CoRuP2 in P2_1/m, ε_[010] = +0.5%, uniaxial; PBEsol+DMFT; electronic specific heat coefficient: 2.752 mJ/(mol K²)
Zr3Ti3CN2 in P31m, 1 + 1 superlattice; PBEsol+DMFT; electronic specific heat coefficient: 33.372 mJ/(mol K²)
Ti6C3O2 in C2/m, (110) face, 4.3 Å thick film; PBEsol+DMFT; electronic specific heat coefficient: 22.64 mJ/(mol K²)
Ni5SnS in P4/mmm; r²SCAN; energy above the ground-state hull: 38 meV atom⁻¹; cohesive energy: 4.40 eV/atom; total density of states (TDOS) at EF: 0.63 per eV per atom; bare linear specific-heat coefficient γb: 10.43 mJ/(mol K²); calculated density: 8.63 g/cm³; formation energy per atom including spin-orbit coupling: -0.192 eV/atom
Ba3PtGa2 in C2/c; r²SCAN; energy above the ground-state hull: 29 meV atom⁻¹; cohesive energy: 3.54 eV/atom; total density of states (TDOS) at EF: 0.44 per eV per atom; bare linear specific-heat coefficient γb: 6.24 mJ/(mol K²); calculated density: 6.21 g/cm³; formation energy per atom including spin-orbit coupling: -0.614 eV/atom
ReOBr4 in I4/m; r2SCAN+rVV10; energy above the ground-state hull: 0.0 meV atom⁻¹; cohesive energy: 3.47 eV/atom; total density of states (TDOS) at EF: 0.35 per eV per atom; bare linear specific-heat coefficient γb: 4.98 mJ/(mol K²); calculated density: 5.66 g/cm³; formation energy per atom including spin-orbit coupling: -0.667 eV/atom
La2Pd4Pt2Si in I4/mmm; r²SCAN; energy above the ground-state hull: 35 meV atom⁻¹; cohesive energy: 5.43 eV/atom; total density of states (TDOS) at EF: 0.37 per eV per atom; bare linear specific-heat coefficient γb: 7.92 mJ/(mol K²); calculated density: 10.96 g/cm³; formation energy per atom including spin-orbit coupling: -0.934 eV/atom
ZrGa2 in Imma; r²SCAN; energy above the ground-state hull: 0.0 meV atom⁻¹; cohesive energy: 4.43 eV/atom; total density of states (TDOS) at EF: 0.15 per eV per atom; bare linear specific-heat coefficient γb: 1.05 mJ/(mol K²); calculated density: 7.33 g/cm³
Zr2Cu2Ga in P4/mbm; r²SCAN; energy above the ground-state hull: 63 meV atom⁻¹; cohesive energy: 4.74 eV/atom; total density of states (TDOS) at EF: 0.64 per eV per atom; bare linear specific-heat coefficient γb: 7.50 mJ/(mol K²); calculated density: 7.46 g/cm³
Sr2Mo2O5N in Pmmm; r2SCAN+U; energy above the ground-state hull: 60 meV atom⁻¹; total density of states (TDOS) at EF: 0.20 per eV per atom; bare linear specific-heat coefficient γb: 4.7 mJ/(mol K²); calculated density: 6.00 g/cm³
LaRu2GeSi in I4mm; PBEsol+DMFT; electronic specific heat coefficient: 5.415 mJ/(mol K²)
Mg7Ga3 in C2/m; r²SCAN; energy above the ground-state hull: 42 meV atom⁻¹; cohesive energy: 2.15 eV/atom; total density of states (TDOS) at EF: 0.35 per eV per atom; bare linear specific-heat coefficient γb: 8.3 mJ/(mol K²); calculated density: 3.15 g/cm³